First-principles data

RhPdCu2ZnAl3 in R3m; r2SCAN; volume of the unit cell (hexagonal axes, 24 atoms): 318.0 Å³
orthorhombic TiTaSi4 in Amm2, no. 38; PET-MAD-S 1.6 (machine-learned potential); volume of the unit cell: 171.5 Å³; number of atoms in the cell: 12
monoclinic Y2Ir2AlGa2 in Cm, no. 8; PBEsol; volume of the unit cell: 259.2 Å³; number of formula units Z: 2
ZrTi2C3 in I4/mmm; LDA; volume of the unit cell (Z = 2): 129.1 Å³; volume per atom: 10.76 Å³
4H-silicon carbide; MACE-MPA-0+D3(BJ) (machine-learned potential); volume of the unit cell: 82.92 Å³; number of atoms in the cell: 8
rhombohedral AlB3P4 in R3m, no. 160; r²SCAN+SOC; volume of the unit cell (hexagonal axes): 328.7 Å³; number of formula units Z: 3; volume per atom: 13.69 Å³
C2H2N2S in Pnma; r²SCAN+D3(BJ); volume of the unit cell: 391.2 Å³; number of atoms in the cell: 28
t-sodium thioantimonate; r2SCAN; volume of the unit cell: 373.1 Å³; number of atoms in the cell: 16
TiCo2Al5 in I4/mmm; EAM (force field) (remark: doubtful: it relaxed to a cell whose proportions differ from the given one's by over 8%); volume of the unit cell (16 atoms): 245.1 Å³
orthorhombic TaTiMo2P4 in Pmm2, no. 25; mBEEF; volume of the unit cell: 117.2 Å³; number of formula units Z: 1; volume per atom: 14.65 Å³
triclinic Au6AlP3 in P-1, no. 2; r²SCAN+rVV10; volume of the unit cell: 366.0 Å³; number of formula units Z: 2
trigonal BaZrWO6 in P312, no. 149; r2SCAN; volume of the unit cell (Z = 1): 143.2 Å³; volume per atom: 15.91 Å³
hexagonal LiPt in P-6m2, no. 187; PBE; volume of the unit cell (2 atoms): 27.84 Å³
hexagonal Cs3AgPb9 in P-62m, no. 189; r2SCAN; volume of the unit cell: 575.5 Å³; number of atoms in the cell: 13; volume per atom: 44.27 Å³
cubic NbMo in Pm-3m, no. 221; PET-OMAD-S (machine-learned potential); volume of the unit cell (Z = 1): 32.58 Å³
W4Rh in I4/m; r²SCAN+SOC; volume of the unit cell (10 atoms): 156.1 Å³; volume per atom: 15.61 Å³
Zr6Mo12O47Te in Cm; r²SCAN+rVV10; volume of the unit cell (Z = 2): 2116 Å³
orthorhombic IrNiGe2 in Pmn21, no. 31; PBEsol; volume of the unit cell (Z = 2): 115.5 Å³; volume per atom: 14.43 Å³
orthorhombic NiBiSe in Pmn21, no. 31; rVV10; volume of the unit cell: 131.7 Å³; number of atoms in the cell: 6
monoclinic RbGaPo2 in C2/c, no. 15; HSE06; volume of the unit cell (Z = 4): 679.2 Å³; volume per atom: 42.45 Å³
hexagonal BaHSCl in P63mc, no. 186; PBEsol; volume of the unit cell (8 atoms): 200.2 Å³; volume per atom: 25.02 Å³
monoclinic W7Ag in C2/m, no. 12; r²SCAN+SOC; volume of the unit cell: 256.7 Å³; number of formula units Z: 2
rhombohedral LiLaTi2O6 in R32, no. 155; HSE06; volume of the unit cell (hexagonal axes): 333.6 Å³; number of formula units Z: 3; volume per atom: 11.12 Å³
rhombohedral cadmium cyanamide in R-3m, no. 166; HSE06; volume of the unit cell (hexagonal axes, Z = 3): 161.1 Å³